DFT results

compound; symmetry; case; theory; remark; result
rhombohedral YOF; R-3m; Zr on Y's site; r2SCAN with HSE06 band edges; -; emission width at 300 K (hole capture at charge 0) 0.72 eV
orthorhombic-I HfO2; -; vacancy on the O sublattice, Wyckoff 8c, x = 0.0, y = 0.02, z = 0.74; r2SCAN with HSE06 band edges; further charges may be stable; emission width at 300 K (hole capture at charge +1) 0.69 eV
ScAlTeO6; P-31c; vacancy on the O sublattice; r2SCAN with HSE06 band edges; further charges may be stable; emission width at 300 K (electron capture at charge +1) 0.74 eV
Ag2AlBS4; I-4; Ni on Al's site; r2SCAN with HSE06 band edges; -; emission width at 300 K (electron capture at charge 0) 0.27 eV
cubic BaSnO3; -; vacancy on the O sublattice; r2SCAN with HSE06 band edges; further charges may be stable; emission width at 300 K (hole capture at charge +1) 0.54 eV
LiNbO3-type ZnGeO3; -; Li substituting for Zn; r2SCAN with HSE06 band edges; further charges may be stable; emission width at 300 K (electron capture at charge 0) 0.57 eV
B-Ta2O5; C2/c; Cr on Ta's site; r2SCAN with HSE06 band edges; -; emission width at 300 K (electron capture at charge -1) 0.74 eV
Y2Mo3O12; Pba2; N substituting for O, Wyckoff 4c, x = 0.01, y = 0.37, z = 0.43; r2SCAN with HSE06 band edges; -; emission width at 300 K (electron capture at charge 0) 0.68 eV
gamma-Ge3N4; Fd-3m; interstitial Ge; r2SCAN with HSE06 band edges; further charges may be stable; emission width at 300 K (hole capture at charge 0) 0.43 eV
Ag2W2O7; P-1; vacancy on the O sublattice, Wyckoff site 2i, x = 0.17, y = 0.51, z = 0.7; r2SCAN with HSE06 band edges; further charges may be stable; emission width at 300 K (hole capture at charge 0) 0.49 eV
Ag2CdO4; I4_1/a; Co substituting for Cd; r2SCAN with HSE06 band edges; further charges may be stable; emission width at 300 K (hole capture at charge 0) 0.26 eV
Ca2BiVO6; Cmc21; Si on V's site; r2SCAN with HSE06 band edges; further charges may be stable; emission width at 300 K (electron capture at charge 0) 0.73 eV
tetragonal Al2S3; -; N substituting for S, 16h site at (0, 0.01, 0.75); r2SCAN with HSE06 band edges; further charges may be stable; emission width at 300 K (electron capture at charge 0) 0.57 eV
K2(OH)Br; P2_1/m; vacancy on the K sublattice, 2e Wyckoff site, (x, y, z) = (0.2, 0.25, 0.38); r2SCAN with HSE06 band edges; further charges may be stable; emission width at 300 K (electron capture at charge 0) 0.62 eV
SrLaMgTaO6; Pc; Ca substituting for La; r2SCAN with HSE06 band edges; -; emission width at 300 K (electron capture at charge 0) 0.73 eV
cubic pyrochlore Y2Ge2O7; -; Fe substituting for Y; r2SCAN with HSE06 band edges; -; emission width at 300 K (hole capture at charge -1) 0.61 eV
BaZn(BO3)F; P-6; Fe substituting for Zn; r2SCAN with HSE06 band edges; -; emission width at 300 K (hole capture at charge 0) 0.76 eV
Ca6SnO8; Fm-3m; Ca on Sn's site; r2SCAN with HSE06 band edges; further charges may be stable; emission width at 300 K (electron capture at charge -1) 0.57 eV
Sr2CaP2; Ibam; vacancy on the P sublattice; r2SCAN+rVV10 with HSE06 band edges; -; emission width at 300 K (electron capture at charge +2) 0.32 eV
Ga2AlN3; Imm2; Ni substituting for Ga; r2SCAN with HSE06 band edges; -; emission width at 300 K (hole capture at charge -1) 0.44 eV
4H-SiC; P6_3mc; Cu substituting for C, 2a (0, 0, 0.19); hybrid DFT (HSE06); further charges may be stable; emission width at 300 K (hole capture at charge 0) 0.45 eV
double perovskite NaCa2IO6; -; N substituting for O, 4e Wyckoff site, (x, y, z) = (0.18, 0.17, 0.45); r2SCAN with HSE06 band edges; -; emission width at 300 K (hole capture at charge -1) 0.69 eV
MgCdO2; R-3m; N substituting for O; r2SCAN with HSE06 band edges; -; emission width at 300 K (hole capture at charge -1) 0.49 eV
CaIn2F8; C2/m; F vacancy, site 4i at 0.19 0 0.81; r2SCAN with HSE06 band edges; -; emission width at 300 K (hole capture at charge 0) 0.84 eV
Bi3In4S10; P-1; Se substituting for S, Wyckoff site 2i, x = 0.37, y = 0.52, z = 0.9; r2SCAN with HSE06 band edges; -; emission width at 300 K (hole capture at charge +1) 0.35 eV
wurtz-stannite Cu2ZnSiS4; -; P substituting for Si; r2SCAN with HSE06 band edges; -; emission width at 300 K (hole capture at charge 0) 0.40 eV
orthorhombic perovskite ScAlO3; -; F substituting for O, Wyckoff 4c, x = 0.46, y = 0.25, z = 0.62; r2SCAN with HSE06 band edges; further charges may be stable; emission width at 300 K (hole capture at charge 0) 0.66 eV
Na3OCl; Pm-3m; N on O's site; r2SCAN with HSE06 band edges; -; emission width at 300 K (hole capture at charge -1) 0.56 eV
RbLaW2O8; C2/m; vacancy on the La sublattice; r2SCAN with HSE06 band edges; further charges may be stable; emission width at 300 K (electron capture at charge -2) 0.73 eV
Bi3TaO7; P-1; Sn on Bi's site, site 2i at 0.27 0.54 0.87; r2SCAN with HSE06 band edges; -; emission width at 300 K (electron capture at charge 0) 0.65 eV
Cs5Nb2S4Cl9; Immm; vacancy on the S sublattice; r2SCAN+rVV10 with HSE06 band edges; -; emission width at 300 K (hole capture at charge -1) 0.38 eV
rutile SnO2; P4_2/mnm; La substituting for Sn; hybrid DFT (HSE06); further charges may be stable; emission width at 300 K (electron capture at charge 0) 0.71 eV